When monoclinic Hf3Se6TaTe2 [P2/m] is calculated with DFT (LDA), the electronic density of states near the Fermi level (within about 0.4 eV) is 0.312 states/eV per atom. We ran DFT-PBEsol on a neutral Ge_Ti center in tetragonal GePd9Ti2 [P4/mmm] (periodic cell with 48 atoms) and found that its electronic density of states near the Fermi level (within about 0.4 eV) is 0.342 states/eV per atom. When InGaAl10N10As2 [P1] (+1% uniaxial strain along [100]) is calculated with DFT-PBEsol, the electronic density of states near the Fermi level (within about 0.4 eV) is 0.066 states/eV per atom, the total energy per atom referenced to zero strain is 0.492 meV/atom and the σ_uniaxial (tensile > 0) is 1.431 GPa. When rhombohedral CoNi2RuSi8 [R-3m] (at 3 GPa) is calculated with HISS, the electronic density of states near the Fermi level (within about 0.4 eV) is 0.187 states/eV per atom. We ran DFT-PBEsol on MoP [P-6m2] and found that its electronic density of states near the Fermi level (within about 0.4 eV) is 0.392 states/eV per atom. When orthorhombic Pd5Ti2Zr [Imm2] is calculated with r2SCAN+D3(BJ), the electronic density of states near the Fermi level (within about 0.4 eV) is 0.646 states/eV per atom. When tetragonal InMg2Rh3 [P4/mmm] is calculated with hybrid DFT (HSE06), the electronic density of states near the Fermi level (within about 0.4 eV) is 0.323 states/eV per atom. We ran hybrid DFT (HSE06) on a vanadium dopant on a molybdenum site in cubic MoNb3 [Fm-3m] (1-in-8 replacement) and found that its electronic density of states near the Fermi level (within about 0.4 eV) is 0.954 states/eV per atom. When cubic Co7Pt [Fm-3m] is calculated with MS-PBEl, the electronic density of states near the Fermi level (within about 0.4 eV) is 0.786 states/eV per atom, the spin polarization around the Fermi energy is -61.88 % and the maximum local spin moment is 1.897 μ_B. We ran rVV10 on Pd4Se2Te3S3 [P1] and found that its electronic density of states near the Fermi level (within about 0.4 eV) is 0.569 states/eV per atom. We ran DFT (r2SCAN) on a neutral V_Ta center (site 2 of 2) in tetragonal C5Ta3Zr2 [I4/mmm] (periodic cell with 50 atoms) and found that its electronic density of states near the Fermi level (within about 0.4 eV) is 0.226 states/eV per atom. We ran DFT-PBEsol on tetragonal Au4Ta [I4/mmm] (remark: doubtful: it relaxed to a cell whose proportions differ from the given one's by over 8%) and found that its electronic density of states near the Fermi level (within about 0.4 eV) is 0.448 states/eV per atom. When LaPdInGa2 [F222] is calculated with r2SCAN+D3(BJ), the electronic density of states near the Fermi level (within about 0.4 eV) is 0.435 states/eV per atom. When a neutral V_Y center in hexagonal Rh2YZn3 [P6/mmm] (periodic cell with 36 atoms) is calculated with DFT-PBEsol, the electronic density of states near the Fermi level (within about 0.4 eV) is 0.599 states/eV per atom. We ran SOGGA on a Fe_Ni center in rhombohedral CoNi2Sn4 [R-3m] (1-in-8 replacement) and found that its electronic density of states near the Fermi level (within about 0.4 eV) is 0.608 states/eV per atom, its spin polarization around the Fermi energy is -4.58 % and its maximum local spin moment is 1.641 μ_B. We ran AM05 on CoS [F-43m] and found that its electronic density of states near the Fermi level (within about 0.4 eV) is 1.018 states/eV per atom and its largest normal-mode wavenumber at the simulation cell's Brillouin-zone center is 413.9 cm-1.